Computed values

Compound & Symmetry & Theory & Result \\
\hline
Rh$_{12}$NiMn$_{3}$ & P4/mmm, #123 & r²SCAN & site moments (Ni) -0.97 μB \\
Pd$_{12}$TaZr$_{3}$ & P4/mmm, #123 & r²SCAN & site moments (Ta) 0.31 μB \\
In$_{2}$Sc$_{6}$N & Fm$\bar{3}$m, #225 & r²SCAN & site moments (Sc) 0.16 μB; site moments (N) -0.04 μB \\
PbInPuCl6 & P-31c & r2SCAN+rVV10 & site moments (Pu) 4.71 μB \\
Ag$_{2}$CoRb$_{3}$H$_{9}$ & R$\bar{3}$m, #166 & r²SCAN & site moments (Co) 0.21 μB; site moments (Ag) 0.12 μB \\
AlNiFe$_{2}$ & P4/mmm, #123 & r²SCAN & site moments (Fe) 2.70 μB; site moments (Ni) 0.34 μB; site moments (Al) -0.11 μB \\
CdRuGd$_{4}$ & F$\bar{4}$3m, #216 & r²SCAN & site moments (Ru) -0.44 μB \\
Mn$_{3}$O$_{4}$F$_{2}$ & P2$_{1}$/c, #14 & r2SCAN+U & site moments (F) 0.03 μB \\
Yb$_{2}$(C$_{3}$H$_{2}$O$_{6}$)$_{3}$·6H$_{2}$O & R32, #155 & r2SCAN+rVV10 & site moments (Yb) 0.96 μB \\
PaHTeI & R3m & r2SCAN+rVV10 & site moments (Pa) 0.78 μB; site moments (Te) -0.05 μB \\
Ga$_{2}$MnV$_{3}$C$_{2}$ & P3m1, #156 & r²SCAN & site moments (Mn) 2.58 μB \\
TaYbRa$_{2}$O$_{6}$ & Fm$\bar{3}$m, #225 & r²SCAN & site moments (Yb) 0.93 μB \\